DFT results

Within r2SCAN+rVV10, (H3O)2(NO2)(NO3)3 [P1] is found to have a G-modulus of 5 GPa and an E of 12 GPa.

HgZnTe2 [Pmn21] was studied in r2SCAN+rVV10 and r2SCAN, where its stiffness matrix element C44 equals 25.4 GPa, its stiffness matrix element C55 equals 25.9 GPa and its stiffness matrix element C66 equals 10.8 GPa.

Within DFT (r2SCAN), calcium magnesium nitride (CaMg2N2) [P-3m1] is found to have a net magnetic moment μ of 0.00 μB/atom.

Within DFT (r2SCAN), a dilute Si solute in Y3NiIr2In3 [P-62m] (remark: it replaces In) is found to have a solution enthalpy at the solid solubility limit of 0.63 eV and a volume change ΔV of -8.4 Å³ per solute atom.

Within DFT (r2SCAN), CePm2PN5 [I4/mcm] is found to have a nearest-neighbour P–N distance of 1.64 Å, a nearest-neighbour Pm–N distance of 2.42 Å and a nearest-neighbour Ce–N distance of 2.66 Å.

Within r2SCAN+rVV10, 39.9Al2O3–60.1SrO glass (mol%) (remark: a learned potential made the glass) is found to have an electronic dielectric constant of 2.86 and a static dielectric constant of 10.0.

Ta6W [R-3] was studied in DFT (r2SCAN), where its stiffness matrix element C11 equals 322 GPa, its stiffness matrix element C12 equals 170 GPa, its stiffness matrix element C13 equals 162 GPa, its stiffness matrix element C33 equals 314 GPa, its stiffness matrix element C44 equals 71.5 GPa and its stiffness matrix element C14 equals 3.9 GPa.

Ta4Ir5Sb5 [I-4] (absolute temperature 600 K) was studied in DFT (r2SCAN), where its lattice thermal conductivity (kL) equals 6.1 W/mK, its isotopically pure lattice thermal conductivity equals 6.1 W/mK, its κ_lat (grain size 100 nm) equals 3.8 W/mK, its lattice thermal diffusivity equals 3.2 mm²/s, its isochoric volumetric heat capacity equals 1.94 MJ/(m³ K) and its heat-capacity-weighted anharmonic linewidth-to-frequency ratio in percent equals 0.66.

Within DFT (r2SCAN), MgNb2O6 [P42/mnm] is found to have a net magnetic moment μ of 0.00 μB/atom.

Y3Co4B4N3 [I4/mmm] was studied in DFT (r2SCAN), where its density equals 6.47 g/cc, its energy relative to competing phases equals 34 meV/atom, its cohesive energy equals 6.02 eV atom⁻¹ and its Fermi-level density of states equals 0.22 per eV per atom.

Pb4Se3S [Pm-3m] was studied in hybrid DFT (HSE06), where its calculated smallest direct gap equals 0.57 eV.

Within r2SCAN + SOC, mobile electrons in AgCuCdSiSe4 [I-4] (remark: The undoped crystal's own electrons and holes change the coefficient by 10 μV/K or more up to 10¹⁸ per cm³ at 900 K, and the second set's often at heavier doping and lower temperature too. Those values hang on the gap, and on giving electrons and holes the same relaxation time. r2SCAN usually makes a gap too narrow. HSE06 gives these bands a gap of 1.32 eV) is found to have a Seebeck coefficient (1e+18 cm⁻³ doping, 600 K) of -311 μV K⁻¹, a Seebeck coefficient (1e+19 cm⁻³ doping, 600 K) of -140 μV K⁻¹ and a Seebeck coefficient (1e+20 cm⁻³ doping, 600 K) of -48 μV K⁻¹.